Simulation summary

Zn4CuRh3 in Cmcm by PET-OMat-S (machine-learned potential) => unit-cell volume (Z = 4) 435.2 Å³, volume per atom 13.60 Å³
Li2SnO3 in Cmmm by TM => unit-cell volume (12 atoms) 125.3 Å³